Calculated properties

compound	space group	case	method	result
KLuCoO3	Cmcm	-	r2SCAN+U	c-axis hole mass mh,c 1.6 mₑ; m*h,a 1.7 mₑ
C28H16Cd2N4O8	P-1, No. 2	-	r2SCAN+SOC	electronic band gap at the r2SCAN+SOC level 2.82 eV
ordered Sn0.5Si0.5F3 (100)	Fm-3m, No. 225	top layer F, then SnSiF4, from the bulk band edges	DFT-HSE06	surface ionisation energy 8.90 eV
Mo1 Pt3 W1	C2/m, No. 12	-	DFT-r2SCAN	average Bader charge of W 1.04 e; average Bader charge of Mo 0.87 e; average Bader charge of Pt -0.64 e